Compound	Space group	System	measured	Theory	Remark	Result
cubic MoFeSr₂O₆	-	(100) slab, terminated by Sr₂O₂ over FeMoO₄ and, on the other side, terminated by FeMoO₄ over Sr₂O₂	-	r2SCAN meta-GGA	-	mean surface energy 1.21 J/m²; mean tensile surface stress averaged over directions 2.0 N/m
AlPdNb₂	P4/mmm, #123	-	-	r2SCAN meta-GGA	elastically unstable	density 8.13 g/cm³
Sc3PdC	Imma	-	-	r2SCAN meta-GGA	-	formation energy -0.68 eV/atom
AlLuO₃ perovskite	-	-	refractive index 1.94 (298 K, Ce-activated)	r2SCAN meta-GGA	-	electronic permittivity 3.82; ionic permittivity 11.8; refractive index 1.96; birefringence 0.036; reflectance below the gap 0.105; electronic polarisability 5.74 Å³ per formula unit